DFT results

When monoclinic indium niobate is calculated with r2SCAN with the gap of HSE06, with independent particles, the highest principal long-wave refractive index is 2.17 and the energy of the single oscillator that stands for its dispersion is 8.4 eV.